First-principles data

[r2SCAN+D3(BJ)] monoclinic MgWO4 (space group C2/c), sheet, layer count 1: electron effective mass = 3.11 electron masses
[PBEsol+D3(BJ)] cubic Na9PTe3 (space group Pm-3m): electron effective mass = 0.20 electron masses
[r2SCAN+rVV10] RbSeH (space group P21/m): electron effective mass = 0.36 electron masses
[DFT (r2SCAN)] LaAc3Al4O12 (space group R-3m): electron effective mass = 0.56 electron masses
[DFT-PBEsol] Rb3K3Hg3TeSe2 (space group Imm2) (remark: doubtful): electron effective mass = 0.43 electron masses